[r2SCAN meta-GGA] tetragonal VNi2Ga intermetallic (I4/mmm), (100) face, t_film = 3.9 Å (remark: doubtful: it includes the strain energy of another functional's geometry): surface formation energy = 2.0 J/m^2
[r2SCAN+rVV10] a-In2O3–Al2O3–ZnO (52.8 mol% In2O3, 32.4 mol% Al2O3, 14.8 mol% ZnO) (remark: a learned potential made the glass): density (d) = 5.742 g/cm^3, modulus of elasticity in tension = 120.661 GPa, mean cation coordination number = 5.171, avg. bond length = 2.043 angstrom, formation energy E_f = -2.279 eV atom⁻¹
[r2SCAN with HSE06 band edges] chalcopyrite MgGeAs2, arsenic-on-germanium antisite, in the growth limit that most favours this defect: formation energy (charge +1, Fermi level at VBM) = 0.29 eV, formation energy (charge 0, Fermi level at VBM) = 1.26 eV, formation energy (charge -1, Fermi level at VBM) = 2.64 eV
[r2SCAN with HSE06's shift] a-HfO2–Al2O3 (81.7 mol% HfO2, 18.3 mol% Al2O3) (remark: a learned potential made the glass): theoretical Tauc bandgap Eg = 5.648 eV, n (λ = 633 nm) = 1.993